[Boltzmann equation in PET-MAD, on a structure that the potential relaxed and DFT didn't] ScAlO3 (Pnma), temperature: 300: coherence fraction κC/κL at room temperature (MLIP, BTE) = 5.85 %, 4ph share of the total scattering rate of heat-carrying phonons at room temperature (phonon BTE with an ML potential) = 4.9 %, thermal-conductivity-weighted median phonon mean free path at room temperature from the BTE with a machine-learning interatomic potential = 38.1 nm, lattice thermal conductivity along the a axis at room temperature from the Boltzmann transport equation with a machine learning interatomic potential = 11.50 W/(m K), BTE-calculated LTC along the b axis at room temperature using a machine-learning force field (MLFF) = 11.11 W/(m K), phonon thermal conductivity along the c axis at room temperature from the BTE with an ML potential = 13.05 W/(m K)
[DFT (r2SCAN)] orthorhombic Pt₃B (P222₁), Al atom occupying a B lattice site, substitution level 1/8: energy of substitution = 0.02 eV
[PET-MAD-S 1.6 (machine-learned potential)] monoclinic LaZrTe₃ (001) (C2/m), 9.4 Å thick: surface energy σ = 0.28 J/m2
[r2SCAN+rVV10 with HSE06 band edges] Sn5(BF4)F9 (P21/c), In on Sn's site, site 4e at 0.38 0.16 1.0: no-phonon line energy for electron trapping by the defect in charge state 0 = 3.16 eV, lattice relaxation energy for electron capture by the 0 charge state = 1.63 eV, ⟨ħω⟩ (e⁻ capture, initial q = 0) = 45 meV, lower limit of the Huang-Rhys parameter for electron capture at q = 0 = 36.3, classical barrier for nonradiative electron capture in the 0 charge state = 0.36 eV, emission peak energy for radiative electron capture in charge state 0 = 1.53 eV
[DFT (r2SCAN)] rhombohedral Na₄TlRh₃O₈ (R-3m): electric field gradient Vzz at Tl = 17.7 ×10²¹ V/m², EFG asymmetry parameter η at the Tl site = 0.00, electric field gradient Vzz at Rh = 4.93 ×10²¹ V/m², EFG asymmetry parameter η at the Rh site = 0.28
[r2SCAN + SOC] LaMg3As3 (P63/mmc) (remark: The undoped crystal's own electrons and holes change the coefficient by 10 μV/K or more up to 10¹⁸ per cm³ at 900 K, and the second set's often at heavier doping and lower temperature too. Those values hang on the gap, and on giving electrons and holes the same relaxation time. r2SCAN usually makes a gap too narrow. HSE06 gives these bands a gap of 1.20 eV): intrinsic a-axis conductivity normalised by the relaxation time τ at 600 K = 0.00066 ×10¹⁸ per Ω m s, intrinsic a-axis conductivity normalised by the relaxation time τ at 900 K = 0.033 ×10¹⁸ per Ω m s
[DFT (r2SCAN)] orthorhombic Mo₂IrPd (Pmm2): interband imaginary permittivity ε″ at 3 eV = 28, interband imaginary permittivity ε″ at 5 eV = 11
[hybrid DFT (HSE06)] tetragonal AgCuZnSiS₄ (I-4): calculated smallest direct gap = 2.88 eV, calculated band gap with SOC = 2.78 eV, density = 4.14 g/cm3, ΔE vs. competing phases = 25 meV/atom
[DFT (r2SCAN)] orthorhombic SrCoGe₂ (Cmcm): dNN(Co–Ge) = 2.42 Å, dNN(Sr–Ge) = 3.16 Å
[DFT (r2SCAN)] orthorhombic diiridium trisulfide (Pbcn), self-trapped hole (STH) (remark: no self-trapped carrier was found): self-trapping energy = 0.00 eV
[DFT (r2SCAN)] D022-TiGa3 (I4/mmm), (101) surface, ending in half a plane of Ga over Ga and Ti: WF = 4.52 eV
[r2SCAN+rVV10] triclinic barium hexafluoroarsenate (P-1): mean Bader atomic volume of barium = 22.8 Å^3, mean Bader atomic volume of arsenic = 5.1 Å^3, mean Bader atomic volume of fluorine = 13.5 Å^3
[r2SCAN+rVV10] orthorhombic La₄InBiO (Cmcm): total spin mag. moment incl. SO coupling = 1.49 μB per formula unit
[DFT (r2SCAN)] orthorhombic NbFeIr (Imma): local magnetic moment on Nb = -0.33 μ_B, local magnetic moment on Fe = 2.68 μ_B, local magnetic moment on Ir = 0.14 μ_B
[DFT (r2SCAN)] monoclinic LaMg₁₁Zn (C2/m): interband imaginary permittivity ε″ at 3 eV = 8.3, interband imaginary permittivity ε″ at 5 eV = 1.5
[r2SCAN+U+rVV10] rhombohedral MgNiF₆ (R-3m): calculated smallest direct gap = 2.66 eV
[r2SCAN + SOC] K6MgBr8 (Fm-3m): VB spin splitting = 0.00 meV, spin-splitting parameter α of the valence band = 0.00 eV Å, conduction-band spin splitting = 0.00 meV, linear spin-splitting coefficient of the conduction band = 0.00 eV Å
[r2SCAN+rVV10] monoclinic CaSb₂F₁₂ (C2): energy above the convex hull = 7 meV/atom, cohesive energy = 4.10 eV per atom, density = 4.03 g/cm3, formation energy with SOC = -2.869 eV per atom
[DFT (r2SCAN)] Y3Cu3Sb4 (I-43d), (211) surface, ending in Cu over Sb: WF = 4.80 eV
[DFT (r2SCAN)] Rh2PdIn3Ge4 (I4/mmm): net magnetization = 0.00 μB per atom
[DD-r2SCANH] orthorhombic CIP (Pmmn): calculated direct band gap = 5.197 eV
[r2SCAN+rVV10] monoclinic In₃Te₄I (C2): density = 5.45 g/cm3, ΔE vs. competing phases = 41 meV/atom, cohesive energy = 2.85 eV per atom
[DFT (r2SCAN)] KBaRu2O6 (Pmmm), on the lattice of KBaTi2O6: electronic density of states near the Fermi level (within about 0.2 eV) = 0.282 states/eV per atom, spin polarisation in the vicinity of the Fermi level = 3.59 %, largest on-site spin moment = 1.430 μ_B
[HISS] tetragonal NbPtAl₂ (P4/mmm), +1.5% strain applied along the [001] axis (remark: without LO-TO splitting): highest-frequency Γ mode without LO–TO splitting = 350 1/cm
[hybrid DFT (HSE06)] tetragonal Ba₃InSe₄Cl (110) (I4/mcm), terminated by half a layer of Ba₂Cl₂, with 2 Se beneath, from the bulk band edges: surface electron affinity (EA) = 2.42 eV
[r2SCAN+rVV10] (Al₂O₃)₀.₃₈₆(Y₂O₃)₀.₁₈₉(HfO₂)₀.₂₈₃(ZrO₂)₀.₁₄₂ glass (remark: a learned potential made the glass; this method failed its lab check; its conductivities tend to be low): Allen–Feldman thermal conductivity κAF at T = 100 K = 0.416 W/(m K), Allen–Feldman thermal conductivity κAF at T = 150 K = 0.603 W/(m K), Allen–Feldman thermal conductivity κAF at T = 200 K = 0.743 W/(m K), Allen–Feldman thermal conductivity κAF at T = 250 K = 0.846 W/(m K), Allen–Feldman thermal conductivity κAF at T = 400 K = 1.02 W/(m K), Allen–Feldman thermal conductivity κAF at T = 500 K = 1.07 W/(m K)
[DFT (r2SCAN)] orthorhombic strontium metavanadate (Pnma): bulk modulus = 84 GPa
[DFT-PBEsol] β-lithium orthophosphate (Pmn2₁), -1% strain applied along the [100] axis: strain-induced change in total energy = 0.394 meV/atom, stress along the uniaxial loading direction (positive for tension) = -1.010 GPa
[DFT (r2SCAN)] orthorhombic Zr₃Pd₄Ge₄ (Immm): elastic stiffness C44 = 72.4 GPa, elastic stiffness C55 = 65.1 GPa, elastic stiffness C66 = 92.6 GPa
[rVV10] rhombohedral CaTlSeI (R3m): volume per atom = 34.1 Å3/atom
[DFT (r2SCAN)] Ba3SrSi8O8N8 (P1): dNN(Si–O) = 1.61 Å, dNN(Si–N) = 1.73 Å, dNN(Sr–O) = 2.50 Å, dNN(Ba–O) = 2.60 Å
[DFT (r2SCAN)] tetragonal MgPtAu₂ (I-4m2): 5d orbital population per Pt atom (occupied states) = 9.3, occupied Pt 5d band center relative to the Fermi level = -2.70 eV, 5d orbital population per Au atom (occupied states) = 9.8, occupied Au 5d band center relative to the Fermi level = -4.68 eV